Simulation summary

## FeMnPt3Ni (P4mm), at 2 GPa
PBEsol+DMFT results
remark: not the ground state
largest lasting magnetic moment of any d shell in the paramagnetic regime: 3.877 μ_B
largest instantaneous d-shell magnetic moment: 3.991 μ_B